DFT results

In4S3 (space group #58) | r²SCAN+rVV10 | elastic stiffness C11 71.0 GPa | elastic stiffness C12 21.7 GPa | elastic stiffness C13 21.8 GPa | elastic stiffness C22 43.0 GPa | elastic stiffness C23 29.3 GPa | elastic stiffness C33 74.8 GPa